DFT results

## crystalline Hf3TaN4/amorphous HfO2, with 4.5 O/nm² at the interface
r2SCAN results
remark: a learned potential made the glass; this method failed its lab check
effective metal work function: 3.916 eV

## AuRe/amorphous ZrO2
r2SCAN results
remark: a learned potential made the glass; this method failed a lab check: effective work function on HfO₂
effective metal work function: 4.487 eV

## Pt3Au/amorphous ZrO2
r2SCAN results
remark: a learned potential made the glass; this method failed a lab check: effective work function on HfO₂
effective metal work function: 5.01 eV

## Pt/amorphous SiO2
r2SCAN results
remark: a learned potential made the glass
effective metal work function: 5.11 eV
vacuum work function of the electrode cleaved from the insulator: 5.38 eV
ideal work of separation with unrelaxed surfaces: 0.415 J m-2

## crystalline V/amorphous HfO2
r2SCAN results
remark: a learned potential made the glass; this method failed its lab check
effective metal work function: 3.795 eV

## largely disordered Lu3Nb on amorphous Al2O3 with 7 O/nm² between them
r2SCAN results
remark: a learned potential made the glass; this method failed its lab check
effective metal work function: 3.081 eV

## Mn3Pt/amorphous SiO2
r2SCAN results
remark: a learned potential made the glass
effective metal work function: 4.334 eV
vacuum work function of the electrode cleaved from the insulator: 4.662 eV
ideal work of separation with unrelaxed surfaces: 0.627 J m-2

## crystalline RuTa on amorphous Al2O3 with 2 O/nm² between them
r2SCAN results
remark: a learned potential made the glass; this method failed its lab check
effective metal work function: 4.437 eV

## AlGa on amorphous ZrO2
r2SCAN results
remark: a learned potential made the glass; this method failed a lab check: effective work function on HfO₂
effective metal work function: 3.752 eV

## crystalline IrMo/amorphous HfSiO4
r2SCAN results
remark: a learned potential made the glass; this method failed its lab check
effective metal work function: 4.734 eV

## crystalline Ir/amorphous HfO2, with 4.5 O/nm² at the interface
r2SCAN results
remark: a learned potential made the glass; this method failed its lab check
effective metal work function: 5.741 eV

## crystalline HfMoN2/amorphous Al2O3, with 2 O/nm² at the interface
r2SCAN results
remark: a learned potential made the glass; this method failed its lab check
effective metal work function: 4.437 eV

## Pt3Ir/amorphous HfO2
r2SCAN results
remark: a learned potential made the glass; this method failed a lab check: effective work function on HfO₂
effective metal work function: 5.00 eV

## AlMo/amorphous Al2O3
r2SCAN results
remark: a learned potential made the glass; this method failed a lab check: effective work function on HfO₂
effective metal work function: 3.71 eV

## crystalline W3Ta/amorphous ZrO2, with 7 O/nm² at the interface
r2SCAN results
remark: a learned potential made the glass; this method failed its lab check
effective metal work function: 4.228 eV

## crystalline TaZrC2/amorphous HfO2, with 2 O/nm² at the interface
r2SCAN results
remark: a learned potential made the glass; this method failed its lab check
effective metal work function: 4.959 eV